## Ti3NiZn2 (P4/mmm, no. 123)
r2SCAN results
Fermi-level density of states: 0.43 per eV per atom

## RuAgSn4 (I4/mcm)
r2SCAN results
Fermi-level density of states: 0.39 per eV per atom

## NbPd4Au2 (P1)
r2SCAN results
Fermi-level density of states: 0.52 per eV per atom

## Zr5FeSb2 (I4/mcm, no. 140)
r2SCAN results
Fermi-level density of states: 0.81 per eV per atom

## ordered HfAs0.5P0.5 (R3m, no. 160)
r2SCAN results
Fermi-level density of states: 0.11 per eV per atom

## Fe2ZrGa (Pmma, no. 51)
r2SCAN results
Fermi-level density of states: 0.57 per eV per atom

## La6Al3S14 (P3)
r2SCAN results
Fermi-level density of states: 0.39 per eV per atom

## LaNiAl11 (C2/m, no. 12)
r2SCAN results
Fermi-level density of states: 0.43 per eV per atom

## Ca2Al7 (R-3m, no. 166)
r2SCAN results
Fermi-level density of states: 0.40 per eV per atom

## MgPdPt2B (P4/mmm)
r2SCAN results
Fermi-level density of states: 0.48 per eV per atom

## La2CrRh3As4 (P-4m2, no. 115)
r2SCAN results
Fermi-level density of states: 0.44 per eV per atom

## Mg4Pd2Pt (R-3m, no. 166)
r2SCAN results
Fermi-level density of states: 0.37 per eV per atom